Computed values

When AgPF4 (space group P4/mmm) is calculated with DD-RSH-CAM, the calculated minimum direct band gap is 4.853 eV.
We ran hybrid DFT (HSE06) on Cd1 Mg2 S4 Zn1 (space group P3m1, #156) and found that its calculated minimum direct band gap is 3.040 eV and its directional harmonic mean hole mass ⟨1/m$_h$*⟩⁻¹ is 0.597 mₑ.